TmV4Al8 (space group No. 139) by DFT (PBE) => cell volume (Z = 2) 429.8 Å³
TiRh7 (space group Fm-3m) by hybrid DFT (HSE06) => conventional cell volume 435.3 Å³, number of atoms in the cell 32, volume per atom 13.60 Å³
CsTaTe2 (space group No. 11) by DFT (r2SCAN) => conventional cell volume (Z = 2) 255.1 Å³
BaCa2LaCu (space group No. 123) by DFT (PBEsol) => unit cell volume 187.1 Å³, number of formula units Z 1
Zr4Ti4Ag3Au (space group I4mm) by SOGGA => unit cell volume 439.9 Å³, number of atoms in the cell 24, volume per atom 18.33 Å³
PoO2 (space group No. 225) by r2SCAN+rVV10 => conventional cell volume 160.8 Å³, number of atoms in the cell 12, volume per atom 13.40 Å³
MgCdZn4O6 (space group No. 156) by SevenNet-0 (machine-learned potential) => unit cell volume 157.1 Å³, number of atoms in the cell 12
ZnFeCr4O8 (space group No. 216) by DFT (r2SCAN) => volume of the conventional unit cell 579.0 Å³, number of atoms in the cell 56, volume per atom 10.34 Å³
SrAl2O4 (space group No. 97) by DFT (r2SCAN) => unit-cell volume 193.1 Å³, number of formula units Z 2, volume per atom 13.79 Å³
Rh2B (space group No. 58) by PET-MAD-S 1.6 (machine-learned potential) (remark: doubtful: it relaxed to a cell whose proportions differ from the given one's by over 8%) => unit-cell volume (Z = 2) 71.12 Å³, volume per atom 11.85 Å³
BaAlGeH (space group No. 156) by MS2 => volume of the unit cell (4 atoms) 85.26 Å³
Sc2Rh4ZnIn (space group C2/m) by DFT (r2SCAN) => unit-cell volume (16 atoms) 249.3 Å³